Simulation summary

Within r²SCAN, the (312) surface of Sc3IrSi3 (space group Pnma, no. 62) is found to have a work function of 4.02 eV.
The (010) surface of Y2Mo3Ge4 (space group Pnma, no. 62) was studied in r²SCAN, where its work function equals 4.05 eV.
The (31-1) surface of Ag5InSn (space group C2/c, no. 15) was studied in r²SCAN, where its work function equals 4.18 eV.
Within r²SCAN, the (010) surface of MgAg3Sn (space group P21/m, no. 11) is found to have a work function of 4.29 eV.
The (100) surface of Y2Au2Pb (space group P42/mnm) (15.9 Å film) was studied in HSE06, where its work function equals 3.51 eV.
Within r²SCAN, the (01-12) surface of Mo3S3I (space group R-3) (ending in I (out of MoI) over S, Mo (out of MoI) and Mo) is found to have a work function of 4.85 eV.
Within r²SCAN, the (112) surface of Zr2Pt2GaBi (space group I-42d, no. 122) (top layer Zr, then Zr and Pt) is found to have a work function of 3.25 eV.
Within r²SCAN, the (100) surface of Ti7TaN8 (space group Fm-3m, no. 225) (top layer Ti3TaN4, then Ti4N4) is found to have a work function of 2.75 eV.